Within r²SCAN, K2TiSnO4 (space group Pmmn) is found to have a heat of formation of -2.30 eV per atom.
MnNiCuGa (space group F-43m) was studied in r²SCAN, where its heat of formation equals -0.25 eV per atom.